orthorhombic palladium vanadium telluride PdVTe2 (No. 53) by r²SCAN+rVV10 => unit-cell volume 377.3 Å³, number of formula units Z 4
monoclinic platinum ruthenium nickel silicide PtRuNiSi3 (No. 6) by DFT-PBEsol => unit cell volume (12 atoms) 154.6 Å³
tetragonal U-Pt-In compound U2Pt2In (No. 127) by DFT-PBEsol (remark: not the ground state) => unit-cell volume 211.4 Å³, number of atoms in the cell 10
tetragonal Na2SbPN4 (No. 82) by DFT (LDA) => unit cell volume (Z = 2) 200.7 Å³, volume per atom 12.54 Å³
cubic francium potassium gold fluoride Fr2KAuF6 (No. 225) by DFT (r2SCAN) => volume of the unit cell 818.4 Å³, number of atoms in the cell 40
AlZr2Au3 (P4/mmm) by r²SCAN-L => volume of the unit cell (6 atoms) 111.1 Å³
cubic zinc oxide ZnO (No. 216) by DFT (LDA) => volume of the unit cell (Z = 4) 89.67 Å³, volume per atom 11.21 Å³
rhombohedral LuAl2Te2S2 (No. 166) by HSE06+D3 => volume of the conventional unit cell (hexagonal axes) 1120 Å³, number of formula units Z 6
rhombohedral indium scandium oxide InScO3 (No. 155) by DFT (LDA) => conventional cell volume (hexagonal axes) 353.1 Å³, number of formula units Z 6
tetragonal GdCuOS (No. 129) by DFT (r2SCAN) => unit cell volume 123.7 Å³, number of formula units Z 2, volume per atom 15.46 Å³
orthorhombic hafnium niobium oxide HfNb3O8 (No. 71) by DFT-PBEsol => unit cell volume (24 atoms) 284.4 Å³
tetragonal Cu2AsF (No. 115) by vdW-DF-cx => cell volume V (Z = 1) 59.90 Å³
KNa2(IO3)3 (P3c1) by DFT (r2SCAN) => unit cell volume (30 atoms) 497.7 Å³
monoclinic ZnNiTe3O8 (No. 5) by r²SCAN+U => conventional cell volume (Z = 4) 751.9 Å³
Cs2ZrF6 (P-3m1) by DFT-PBE => cell volume 190.3 Å³, number of formula units Z 1, volume per atom 21.14 Å³
Hf3PdNiCuAl3 (P-6) by DFT-PBEsol => cell volume 144.5 Å³, number of formula units Z 1